First-principles data

Compound & Space group & Theory & Result \\
\hline
Na3HfF7 & Cm & r2SCAN meta-GGA & cell volume (22 atoms) 299.2 Å³; volume per atom 13.60 Å³ \\
LiBeN & P21/c & DFT (PBE) & cell volume 96.48 Å³; number of formula units Z 4; volume per atom 8.040 Å³ \\